formula & symmetry & system & method & remark & result \\
\hline
Ti(IO3)4 & P-1 & electrons & HSE06 + SOC & - & absolute Seebeck coefficient S(T = 600 K) at doping level N = 1e+18 cm⁻³ -594 uV/K; absolute Seebeck coefficient S(T = 600 K) at doping level N = 1e+19 cm⁻³ -397 uV/K; absolute Seebeck coefficient S(T = 600 K) at doping level N = 1e+20 cm⁻³ -215 uV/K; absolute Seebeck coefficient S(T = 600 K) at doping level N = 1e+21 cm⁻³ -93 uV/K \\
SnGe2F8 & C2/m & holes & r²SCAN + SOC & - & absolute Seebeck coefficient S(T = 600 K) at doping level N = 1e+18 cm⁻³ 781 uV/K; absolute Seebeck coefficient S(T = 600 K) at doping level N = 1e+19 cm⁻³ 583 uV/K; absolute Seebeck coefficient S(T = 600 K) at doping level N = 1e+20 cm⁻³ 385 uV/K; absolute Seebeck coefficient S(T = 600 K) at doping level N = 1e+21 cm⁻³ 186 uV/K \\
Bi$_4$SnTe$_7$ & P$\bar{3}$m1 & holes & HSE06 + SOC & - & absolute Seebeck coefficient S(T = 600 K) at doping level N = 1e+20 cm⁻³ 142 uV/K; absolute Seebeck coefficient S(T = 600 K) at doping level N = 1e+21 cm⁻³ 36 uV/K \\
Ca$_4$SbAsO & I4mm & holes & HSE06 + SOC & - & absolute Seebeck coefficient S(T = 600 K) at doping level N = 1e+18 cm⁻³ 525 uV/K; absolute Seebeck coefficient S(T = 600 K) at doping level N = 1e+19 cm⁻³ 332 uV/K; absolute Seebeck coefficient S(T = 600 K) at doping level N = 1e+20 cm⁻³ 170 uV/K; absolute Seebeck coefficient S(T = 600 K) at doping level N = 1e+21 cm⁻³ 64 uV/K \\
SrAg2Te2 & P-3m1 & electrons & HSE06 + SOC & - & absolute Seebeck coefficient S(T = 600 K) at doping level N = 1e+18 cm⁻³ -337 uV/K; absolute Seebeck coefficient S(T = 600 K) at doping level N = 1e+19 cm⁻³ -157 uV/K; absolute Seebeck coefficient S(T = 600 K) at doping level N = 1e+20 cm⁻³ -52 uV/K \\
Sr2BiVO6 & Cmc21 & electrons & r²SCAN + SOC & - & absolute Seebeck coefficient S(T = 600 K) at doping level N = 1e+18 cm⁻³ -678 uV/K; absolute Seebeck coefficient S(T = 600 K) at doping level N = 1e+19 cm⁻³ -480 uV/K; absolute Seebeck coefficient S(T = 600 K) at doping level N = 1e+20 cm⁻³ -282 uV/K; absolute Seebeck coefficient S(T = 600 K) at doping level N = 1e+21 cm⁻³ -91 uV/K \\
AuO & C2/c & electrons & HSE06 + SOC & - & absolute Seebeck coefficient S(T = 600 K) at doping level N = 1e+18 cm⁻³ 33 uV/K; absolute Seebeck coefficient S(T = 600 K) at doping level N = 1e+19 cm⁻³ 22 uV/K; absolute Seebeck coefficient S(T = 600 K) at doping level N = 1e+20 cm⁻³ -81 uV/K; absolute Seebeck coefficient S(T = 600 K) at doping level N = 1e+21 cm⁻³ -86 uV/K \\
antimony(III) phosphate & P2$_1$/m & electrons & HSE06 + SOC & - & absolute Seebeck coefficient S(T = 600 K) at doping level N = 1e+18 cm⁻³ -766 uV/K; absolute Seebeck coefficient S(T = 600 K) at doping level N = 1e+19 cm⁻³ -568 uV/K; absolute Seebeck coefficient S(T = 600 K) at doping level N = 1e+20 cm⁻³ -371 uV/K; absolute Seebeck coefficient S(T = 600 K) at doping level N = 1e+21 cm⁻³ -183 uV/K \\
LiGaSi$_2$O$_6$ & C2/c & holes & r²SCAN + SOC & - & absolute Seebeck coefficient S(T = 600 K) at doping level N = 1e+18 cm⁻³ 798 uV/K; absolute Seebeck coefficient S(T = 600 K) at doping level N = 1e+19 cm⁻³ 600 uV/K; absolute Seebeck coefficient S(T = 600 K) at doping level N = 1e+20 cm⁻³ 402 uV/K; absolute Seebeck coefficient S(T = 600 K) at doping level N = 1e+21 cm⁻³ 206 uV/K \\
lutetium carbodiimide & R$\bar{3}$c & electrons & r²SCAN + SOC & - & absolute Seebeck coefficient S(T = 600 K) at doping level N = 1e+18 cm⁻³ -776 uV/K; absolute Seebeck coefficient S(T = 600 K) at doping level N = 1e+19 cm⁻³ -578 uV/K; absolute Seebeck coefficient S(T = 600 K) at doping level N = 1e+20 cm⁻³ -380 uV/K; absolute Seebeck coefficient S(T = 600 K) at doping level N = 1e+21 cm⁻³ -184 uV/K \\
Ca$_2$LaTaN$_4$ & Pmn2$_1$ & holes & r²SCAN + SOC & - & absolute Seebeck coefficient S(T = 600 K) at doping level N = 1e+18 cm⁻³ 728 uV/K; absolute Seebeck coefficient S(T = 600 K) at doping level N = 1e+19 cm⁻³ 530 uV/K; absolute Seebeck coefficient S(T = 600 K) at doping level N = 1e+20 cm⁻³ 333 uV/K; absolute Seebeck coefficient S(T = 600 K) at doping level N = 1e+21 cm⁻³ 154 uV/K \\
NaAu(SO$_4$)$_2$ & P2$_1$/c & electrons & HSE06 + SOC & The electrons are so heavy that they may hop rather than move in bands, which the calculation assumes & absolute Seebeck coefficient S(T = 600 K) at doping level N = 1e+18 cm⁻³ -833 uV/K; absolute Seebeck coefficient S(T = 600 K) at doping level N = 1e+19 cm⁻³ -635 uV/K; absolute Seebeck coefficient S(T = 600 K) at doping level N = 1e+20 cm⁻³ -436 uV/K; absolute Seebeck coefficient S(T = 600 K) at doping level N = 1e+21 cm⁻³ -232 uV/K \\
Sr$_3$TeSe$_2$ & Immm & electrons & HSE06 + SOC & - & absolute Seebeck coefficient S(T = 600 K) at doping level N = 1e+18 cm⁻³ -573 uV/K; absolute Seebeck coefficient S(T = 600 K) at doping level N = 1e+19 cm⁻³ -376 uV/K; absolute Seebeck coefficient S(T = 600 K) at doping level N = 1e+20 cm⁻³ -188 uV/K; absolute Seebeck coefficient S(T = 600 K) at doping level N = 1e+21 cm⁻³ -56 uV/K \\
chalcopyrite cadmium tin diphosphide & - & holes & r²SCAN + SOC & The undoped crystal's own electrons and holes change the coefficient by 10 μV/K or more up to 10¹⁸ per cm³ at 900 K, and the second set's often at heavier doping and lower temperature too. Those values hang on the gap, and on giving electrons and holes the same relaxation time. r2SCAN usually makes a gap too narrow. HSE06 gives these bands a gap of 1.24 eV & absolute Seebeck coefficient S(T = 600 K) at doping level N = 1e+18 cm⁻³ 599 uV/K; absolute Seebeck coefficient S(T = 600 K) at doping level N = 1e+19 cm⁻³ 404 uV/K; absolute Seebeck coefficient S(T = 600 K) at doping level N = 1e+20 cm⁻³ 227 uV/K; absolute Seebeck coefficient S(T = 600 K) at doping level N = 1e+21 cm⁻³ 90 uV/K \\
Ag$_2$HgGeTe$_3$S & Cm & electrons & HSE06 + SOC & - & absolute Seebeck coefficient S(T = 600 K) at doping level N = 1e+18 cm⁻³ -403 uV/K; absolute Seebeck coefficient S(T = 600 K) at doping level N = 1e+19 cm⁻³ -231 uV/K; absolute Seebeck coefficient S(T = 600 K) at doping level N = 1e+20 cm⁻³ -124 uV/K \\
Li$_2$MgPb & Fm$\bar{3}$m & holes & r²SCAN + SOC & The undoped crystal's own electrons and holes change the coefficient by 10 μV/K or more up to 10²¹ per cm³ at 300 K, up to 10²¹ at 600 K and up to 10²¹ at 900 K, and the second set's often at heavier doping and lower temperature too. Those values hang on the overlap, and on giving electrons and holes the same relaxation time. r2SCAN can close a real gap. HSE06 gives these bands no gap & absolute Seebeck coefficient S(T = 600 K) at doping level N = 1e+18 cm⁻³ 3 uV/K; absolute Seebeck coefficient S(T = 600 K) at doping level N = 1e+19 cm⁻³ 3 uV/K; absolute Seebeck coefficient S(T = 600 K) at doping level N = 1e+20 cm⁻³ 3 uV/K; absolute Seebeck coefficient S(T = 600 K) at doping level N = 1e+21 cm⁻³ 3 uV/K \\
MgSnAsP & Cc & holes & r²SCAN + SOC & - & absolute Seebeck coefficient S(T = 600 K) at doping level N = 1e+18 cm⁻³ 609 uV/K; absolute Seebeck coefficient S(T = 600 K) at doping level N = 1e+19 cm⁻³ 414 uV/K; absolute Seebeck coefficient S(T = 600 K) at doping level N = 1e+20 cm⁻³ 237 uV/K; absolute Seebeck coefficient S(T = 600 K) at doping level N = 1e+21 cm⁻³ 106 uV/K \\
bradleyite (Na$_3$Mg(CO$_3$)(PO$_4$)) & - & electrons & HSE06 + SOC & - & absolute Seebeck coefficient S(T = 600 K) at doping level N = 1e+18 cm⁻³ -518 uV/K; absolute Seebeck coefficient S(T = 600 K) at doping level N = 1e+19 cm⁻³ -321 uV/K; absolute Seebeck coefficient S(T = 600 K) at doping level N = 1e+20 cm⁻³ -142 uV/K \\
Ba$_2$InAlO$_5$ & P6$_3$/mmc & electrons & HSE06 + SOC & - & absolute Seebeck coefficient S(T = 600 K) at doping level N = 1e+18 cm⁻³ -486 uV/K; absolute Seebeck coefficient S(T = 600 K) at doping level N = 1e+19 cm⁻³ -291 uV/K; absolute Seebeck coefficient S(T = 600 K) at doping level N = 1e+20 cm⁻³ -117 uV/K \\
2H-CuScO2 & P63/mmc & electrons & HSE06 + SOC & - & absolute Seebeck coefficient S(T = 600 K) at doping level N = 1e+18 cm⁻³ -685 uV/K; absolute Seebeck coefficient S(T = 600 K) at doping level N = 1e+19 cm⁻³ -488 uV/K; absolute Seebeck coefficient S(T = 600 K) at doping level N = 1e+20 cm⁻³ -295 uV/K; absolute Seebeck coefficient S(T = 600 K) at doping level N = 1e+21 cm⁻³ -135 uV/K \\
half-Heusler ScPdBi & - & electrons & r²SCAN + SOC & The undoped crystal's own electrons and holes change the coefficient by 10 μV/K or more up to 10¹⁹ per cm³ at 300 K, up to 10²⁰ at 600 K and up to 10²⁰ at 900 K, and the second set's often at heavier doping and lower temperature too. Those values, of which some even have their sign reversed, hang on the gap, and on giving electrons and holes the same relaxation time. HSE06 gives these bands a gap of 0.24 eV & absolute Seebeck coefficient S(T = 600 K) at doping level N = 1e+18 cm⁻³ 17 uV/K; absolute Seebeck coefficient S(T = 600 K) at doping level N = 1e+19 cm⁻³ -33 uV/K; absolute Seebeck coefficient S(T = 600 K) at doping level N = 1e+20 cm⁻³ -247 uV/K; absolute Seebeck coefficient S(T = 600 K) at doping level N = 1e+21 cm⁻³ -124 uV/K \\
KLiYF5 & P21/c & holes & HSE06 + SOC & The holes are so heavy that they may hop rather than move in bands, which the calculation assumes & absolute Seebeck coefficient S(T = 600 K) at doping level N = 1e+18 cm⁻³ 827 uV/K; absolute Seebeck coefficient S(T = 600 K) at doping level N = 1e+19 cm⁻³ 628 uV/K; absolute Seebeck coefficient S(T = 600 K) at doping level N = 1e+20 cm⁻³ 430 uV/K; absolute Seebeck coefficient S(T = 600 K) at doping level N = 1e+21 cm⁻³ 230 uV/K \\
CrB-type zirconium monosilicide & - & electrons & r²SCAN + SOC & The undoped crystal's own electrons and holes change the coefficient by 10 μV/K or more up to 10²¹ per cm³ at 300 K, up to 10²¹ at 600 K and up to 10²¹ at 900 K, and the second set's often at heavier doping and lower temperature too. Those values hang on the overlap, and on giving electrons and holes the same relaxation time. HSE06 gives these bands no gap & absolute Seebeck coefficient S(T = 600 K) at doping level N = 1e+18 cm⁻³ -23 uV/K; absolute Seebeck coefficient S(T = 600 K) at doping level N = 1e+19 cm⁻³ -23 uV/K; absolute Seebeck coefficient S(T = 600 K) at doping level N = 1e+20 cm⁻³ -23 uV/K; absolute Seebeck coefficient S(T = 600 K) at doping level N = 1e+21 cm⁻³ -22 uV/K \\
PtAu$_2$F$_6$ & P2$_1$/c & electrons & r²SCAN + SOC & The undoped crystal's own electrons and holes change the coefficient by 10 μV/K or more up to 10¹⁹ per cm³ at 600 K and up to 10²⁰ at 900 K, and the second set's often at heavier doping and lower temperature too. Those values, of which some even have their sign reversed, hang on the gap, and on giving electrons and holes the same relaxation time. r2SCAN usually makes a gap too narrow. HSE06 gives these bands a gap of 1.52 eV & absolute Seebeck coefficient S(T = 600 K) at doping level N = 1e+18 cm⁻³ -209 uV/K; absolute Seebeck coefficient S(T = 600 K) at doping level N = 1e+19 cm⁻³ -515 uV/K; absolute Seebeck coefficient S(T = 600 K) at doping level N = 1e+20 cm⁻³ -342 uV/K; absolute Seebeck coefficient S(T = 600 K) at doping level N = 1e+21 cm⁻³ -154 uV/K \\
Al$_2$GeTe$_4$ & I$\bar{4}$ & electrons & HSE06 + SOC & - & absolute Seebeck coefficient S(T = 600 K) at doping level N = 1e+18 cm⁻³ -581 uV/K; absolute Seebeck coefficient S(T = 600 K) at doping level N = 1e+19 cm⁻³ -386 uV/K; absolute Seebeck coefficient S(T = 600 K) at doping level N = 1e+20 cm⁻³ -200 uV/K; absolute Seebeck coefficient S(T = 600 K) at doping level N = 1e+21 cm⁻³ -79 uV/K \\
vanadium diarsenide & C2/m & holes & HSE06 + SOC & - & absolute Seebeck coefficient S(T = 600 K) at doping level N = 1e+18 cm⁻³ -34 uV/K; absolute Seebeck coefficient S(T = 600 K) at doping level N = 1e+19 cm⁻³ -33 uV/K; absolute Seebeck coefficient S(T = 600 K) at doping level N = 1e+20 cm⁻³ -21 uV/K; absolute Seebeck coefficient S(T = 600 K) at doping level N = 1e+21 cm⁻³ 60 uV/K \\
Tl$_2$SiSe$_3$ & P$\bar{1}$ & electrons & HSE06 + SOC & - & absolute Seebeck coefficient S(T = 600 K) at doping level N = 1e+18 cm⁻³ -663 uV/K; absolute Seebeck coefficient S(T = 600 K) at doping level N = 1e+19 cm⁻³ -465 uV/K; absolute Seebeck coefficient S(T = 600 K) at doping level N = 1e+20 cm⁻³ -272 uV/K; absolute Seebeck coefficient S(T = 600 K) at doping level N = 1e+21 cm⁻³ -98 uV/K \\
spinel magnesium gallium oxide & - & electrons & HSE06 + SOC & - & absolute Seebeck coefficient S(T = 600 K) at doping level N = 1e+18 cm⁻³ -433 uV/K; absolute Seebeck coefficient S(T = 600 K) at doping level N = 1e+19 cm⁻³ -240 uV/K; absolute Seebeck coefficient S(T = 600 K) at doping level N = 1e+20 cm⁻³ -84 uV/K \\
BaAg2GeTe3S & P1 & holes & HSE06 + SOC & - & absolute Seebeck coefficient S(T = 600 K) at doping level N = 1e+18 cm⁻³ 496 uV/K; absolute Seebeck coefficient S(T = 600 K) at doping level N = 1e+19 cm⁻³ 304 uV/K; absolute Seebeck coefficient S(T = 600 K) at doping level N = 1e+20 cm⁻³ 130 uV/K; absolute Seebeck coefficient S(T = 600 K) at doping level N = 1e+21 cm⁻³ 47 uV/K \\
InTaO4 & Cmmm & electrons & HSE06 + SOC & - & absolute Seebeck coefficient S(T = 600 K) at doping level N = 1e+18 cm⁻³ -561 uV/K; absolute Seebeck coefficient S(T = 600 K) at doping level N = 1e+19 cm⁻³ -365 uV/K; absolute Seebeck coefficient S(T = 600 K) at doping level N = 1e+20 cm⁻³ -183 uV/K; absolute Seebeck coefficient S(T = 600 K) at doping level N = 1e+21 cm⁻³ -79 uV/K \\
KTl & P6$_3$/mmc & electrons & HSE06 + SOC & - & absolute Seebeck coefficient S(T = 600 K) at doping level N = 1e+18 cm⁻³ 10 uV/K; absolute Seebeck coefficient S(T = 600 K) at doping level N = 1e+19 cm⁻³ -7 uV/K; absolute Seebeck coefficient S(T = 600 K) at doping level N = 1e+20 cm⁻³ -117 uV/K; absolute Seebeck coefficient S(T = 600 K) at doping level N = 1e+21 cm⁻³ -102 uV/K \\
Sr$_3$Al$_2$Si$_2$ & Immm & electrons & r²SCAN + SOC & The undoped crystal's own electrons and holes change the coefficient by 10 μV/K or more up to 10²¹ per cm³ at 300 K, up to 10²¹ at 600 K and up to 10²¹ at 900 K, and the second set's often at heavier doping and lower temperature too. Those values hang on the overlap, and on giving electrons and holes the same relaxation time. r2SCAN can close a real gap. HSE06 gives these bands no gap & absolute Seebeck coefficient S(T = 600 K) at doping level N = 1e+18 cm⁻³ -5 uV/K; absolute Seebeck coefficient S(T = 600 K) at doping level N = 1e+19 cm⁻³ -5 uV/K; absolute Seebeck coefficient S(T = 600 K) at doping level N = 1e+20 cm⁻³ -5 uV/K; absolute Seebeck coefficient S(T = 600 K) at doping level N = 1e+21 cm⁻³ -3 uV/K \\